Zr2ZnP (P21/m) / r²SCAN / unit cell volume (8 atoms) 140.8 Å³
Fe3Ni (C2/m) / GGA-PBEsol / unit cell volume (8 atoms) 86.79 Å³
tetragonal MgZnS2 (P4/mmm, tetragonal) / GGA-PBEsol / volume of the conventional unit cell 66.35 Å³ / number of atoms in the cell 4
monoclinic In3GaSe4 (Pm, monoclinic) / PBE+D3(BJ) / cell volume 224.4 Å³ / number of formula units Z 1 / volume per atom 28.06 Å³
LiCu2AgO4 (Pmm2) / SevenNet-l3i5 (machine-learned potential) / cell volume (8 atoms) 93.99 Å³
tetragonal Cr2PdPt9 (P4/mmm, tetragonal) / r²SCAN / unit cell volume (Z = 1) 179.4 Å³ / volume per atom 14.95 Å³
NaAg3ZrSe2S2 (Cmm2) / r2SCAN+SOC / conventional cell volume (Z = 2) 477.2 Å³
monoclinic Tl2HgNpCl8 (P2/m, monoclinic) / r2SCAN+U / cell volume 406.3 Å³ / number of formula units Z 1